First-principles data

Compound & Symmetry & System & Theory & Remark & Result \\
\hline
AlCuNiTi & P6$_3$mc, #186 & - & r2SCAN+rVV10 & - & N(E) within ~0.2 eV of E$_F$ 0.540 states/eV per atom \\
NbMoHf & P4/nmm, #129 & - & HSE & - & N(E) within ~0.2 eV of E$_F$ 0.838 states/eV per atom \\
Y5Ir4In & P4/mmm & (110) surface, 7.1 Å film & GGA-PBEsol & doubtful & N(E) within ~0.2 eV of E$_F$ 0.541 states/eV per atom \\
CuAl & P6/mmm, #191 & -2.4% uniaxial strain along [1-100] & DFT-LDA & - & N(E) within ~0.2 eV of E$_F$ 0.290 states/eV per atom; strain energy E$_s$ 3.927 meV per atom; uniaxial tensile stress (negative in compression) -3.892 GPa \\